DFT results

Task: estimate the AM05 result for FeZn₂InN (iron zinc indium nitride) (P4/mmm, No. 123) (remark: not the ground state).
Answer: total magnetic moment per formula unit 0.61 μB

Task: estimate the r²SCAN result for GeMoO₄ (P-42₁m, No. 113) (remark: other calculations of this phase find no net moment).
Answer: total magnetic moment per formula unit 2.00 μB

Task: estimate the r²SCAN result for LaAcAl₂O₆ (lanthanum actinium aluminum oxide) (Fm-3m, No. 225).
Answer: total magnetic moment per formula unit 0.00 μB

Q: What does r2SCAN+U+rVV10 give for B₂Cr₂O₅ (P-1, No. 2)?
A: The total magnetic moment per formula unit is 0.00 μB.

Task: estimate the GGA-PBE result for NdCuZnP₂ (neodymium copper zinc phosphide) (P3m1, No. 156) (remark: 4f moments left out).
Answer: total magnetic moment per formula unit 0.00 μB

Q: What does r²SCAN give for the Fe-Be compound FeBe₃ (Pm-3m, No. 221)?
A: The total magnetic moment per formula unit is 1.73 μB.

Task: estimate the r²SCAN result for Sr3Mg2Zn4Ga6 (I4/mmm).
Answer: total magnetic moment per formula unit 0.00 μB

Task: estimate the r2SCAN+rVV10 result for LiTlTe2 (I-42d).
Answer: total magnetic moment per formula unit 0.00 μB

Task: estimate the r²SCAN result for the Mn-Fe-Ga compound Mn₄Fe₂Ga₃ (C2/m, No. 12).
Answer: total magnetic moment per formula unit 5.72 μB

Task: estimate the r²SCAN result for the La-Y-In-Sn compound LaYInSn (Amm2, No. 38).
Answer: total magnetic moment per formula unit 0.58 μB

Task: estimate the GGA-PBEsol result for FePt6Ag (I4/mmm).
Answer: total magnetic moment per formula unit 0.00 μB

Q: What does r²SCAN give for the Ho-Al compound HoAl₂ (Fd-3m, No. 227) (remark: 4f moments left out)?
A: The total magnetic moment per formula unit is 0.00 μB.

Q: What does r²SCAN give for Zr6Ga2B (P-62m)?
A: The total magnetic moment per formula unit is 0.00 μB.

Q: What does r2SCAN+U give for KFePdF₆ (potassium iron palladium fluoride) (Imma, No. 74)?
A: The total magnetic moment per formula unit is 3.00 μB.

Task: estimate the HSE result for UCuC2 (P4/nmm) (remark: another spin order may be lower).
Answer: total magnetic moment per formula unit 1.42 μB

Q: What does HSE give for RbCeS₂ (rubidium cerium sulfide) (R-3m, No. 166)?
A: The total magnetic moment per formula unit is 1.0 μB.

Task: estimate the r²SCAN result for N₂NaP (R-3m, No. 166).
Answer: total magnetic moment per formula unit 0.00 μB

Q: What does PBE+D3 give for BaCoF₄ (barium cobalt fluoride) (Cmc2₁, No. 36) (remark: in its own antiferromagnetic order)?
A: The total magnetic moment per formula unit is 0.00 μB.

Q: What does r²SCAN give for the V-W-Co compound VWCo₆ (P-6m2, No. 187)?
A: The total magnetic moment per formula unit is 2.90 μB.

Task: estimate the r²SCAN result for B20 AlPt (P2₁3, No. 198).
Answer: total magnetic moment per formula unit 0.00 μB

Q: What does HSEsol give for Cl₇GeLu (R-3, No. 148)?
A: The total magnetic moment per formula unit is 0.00 μB.

Q: What does HISS give for half-Heusler BiNdNi (remark: other calculations of this phase find no net moment)?
A: The total magnetic moment per formula unit is 3.18 μB.

Q: What does r²SCAN give for Ni₅PdS₄ (nickel palladium sulfide) (C2, No. 5)?
A: The total magnetic moment per formula unit is 0.00 μB.

Task: estimate the r²SCAN result for AuGeO₈P₂ (C2/m, No. 12).
Answer: total magnetic moment per formula unit 0.00 μB

Task: estimate the GGA-PBE result for CrVO4 (I41md).
Answer: total magnetic moment per formula unit 3.0 μB

Q: What does rev-vdW-DF2 give for AlCu₅La₁₂S₁₆Se₁₂Si₃ (P1, No. 1)?
A: The total magnetic moment per formula unit is 0.00 μB.

Q: What does GGA-PBE give for tetragonal As₂BaNi₂?
A: The total magnetic moment per formula unit is 0.00 μB.

Q: What does WC give for BiCrF6 (R-3) (remark: doubtful: it relaxed to a cell whose proportions differ from the given one's by over 8%)?
A: The total magnetic moment per formula unit is 3.00 μB.

Task: estimate the GGA-PBEsol result for CoPt₃O₆ (cobalt platinum oxide) (Cmmm, No. 65) (remark: not the ground state).
Answer: total magnetic moment per formula unit 2.98 μB

Q: What does GGA-PBE give for CsGaCl₄ (cesium gallium chloride) (P-42₁c, No. 114)?
A: The total magnetic moment per formula unit is 0.00 μB.

Q: What does r²SCAN give for Ba₃Lu₄O₉ (barium lutetium oxide) (R32, No. 155)?
A: The total magnetic moment per formula unit is 0.00 μB.

Task: estimate the GGA-PBEsol result for V₅P₆ (vanadium phosphide) (Cmmm, No. 65) (remark: another spin order may be lower).
Answer: total magnetic moment per formula unit 0.84 μB